Calculated properties

r²SCAN run on Al3As2Sb [P3m1] finished: volume of the conventional unit cell = 300.0 Å³, number of formula units Z = 2
PBE run on ordered Mg0.5Zn0.5Se [P3m1] finished: volume of the conventional unit cell = 101.1 Å³, number of atoms in the cell = 4
vdW-DF2 run on lutetium pyrosilicate [Fd-3m] finished: volume of the conventional unit cell = 925.7 Å³, number of formula units Z = 8, volume per atom = 10.52 Å³
PBEsol run on MnFe [Pm-3m] finished: volume of the conventional unit cell = 21.30 Å³, number of atoms in the cell = 2
MACE-MPA-0 (machine-learned potential) run on calcite-type chromium borate finished: volume of the conventional unit cell (hexagonal axes) = 270.2 Å³, number of atoms in the cell = 30
r²SCAN run on Ba2Y3Si2O9(BO3) [P21/m] finished: volume of the conventional unit cell = 541.2 Å³, number of atoms in the cell = 40, volume per atom = 13.53 Å³
r2SCAN+rVV10 run on Bi3S6Sc [R-3] finished: volume of the conventional unit cell (hexagonal axes) = 1562 Å³, number of atoms in the cell = 60
r²SCAN run on Sc6GaAs2S3 [C2/m] finished: volume of the conventional unit cell = 462.0 Å³, number of atoms in the cell = 24
PBEsol run on A15 tungsten finished: volume of the conventional unit cell = 127.4 Å³, number of atoms in the cell = 8
HSE06 run on HfN4TiV [Cmc21] finished: volume of the conventional unit cell = 277.7 Å³, number of formula units Z = 4
PBEsol run on Al2CuRh [P4/mmm] finished: volume of the conventional unit cell (Z = 1) = 52.25 Å³
r²SCAN run on GeLaPt [P-6m2] finished: volume of the conventional unit cell = 69.03 Å³, number of atoms in the cell = 3
MACE-MPA-0 (machine-learned potential) run on ZnTe [F-43m] finished: volume of the conventional unit cell = 238.9 Å³, number of formula units Z = 4
PBEsol run on cubic GeTe [Fm-3m] finished: volume of the conventional unit cell (Z = 4) = 205.0 Å³, volume per atom = 25.62 Å³
PBEsol run on CSi11 [P-4m2] finished: volume of the conventional unit cell = 218.2 Å³, number of formula units Z = 1, volume per atom = 18.18 Å³
PET-OMat-S (machine-learned potential) run on CsCl-type AlIr finished: volume of the conventional unit cell = 27.39 Å³, number of atoms in the cell = 2, volume per atom = 13.69 Å³